## Sc3PtGe3 (space group C2/m)
DFT-r2SCAN results
magnetic moment per formula unit: 0.00 μB

## Fe3VN (space group P4/mmm)
optB88-vdW results
remark: doubtful
net magnetic moment: 3.33 μB per formula unit

## CoCu14In (space group Amm2)
DFT-r2SCAN results
magnetic moment: 0.00 μB per formula unit

## Sr3LaC2N4F5 (space group P1)
r²SCAN+rVV10 results
total spin moment: 0.00 μB/formula unit

## ZnPtO2 (space group Pm)
DFT-r2SCAN results
net moment per formula unit: 0.00 μB

## inverse Heusler SnRuMn2
optB86b-vdW+SOC results
remark: other calculations of this phase find no net moment
net moment m per formula unit: 7.14 μ_B

## NaTlO2 (space group R-3m)
r²SCANh results
total magnetic moment per formula unit: 0.00 μB

## CoNiTlSe2 (space group P4/nmm)
DFT-r2SCAN results
total magnetic moment: 1.4 μB/formula unit

## AsPV2O8 (space group Amm2)
LDA+U results
remark: another spin order may be lower
net moment m per formula unit: 4.00 μ_B

## AgFeZr2F11 (space group C2/m)
PBE+U results
remark: other calculations of this phase find no net moment
net moment per formula unit: 4.00 μB

## TaB4 (space group P4/mbm)
DFT-PBE results
net magnetic moment: 0.00 μB per formula unit

## La4Pt3Te (space group Cmcm)
r²SCAN+rVV10 results
total spin moment: 0.00 μB/formula unit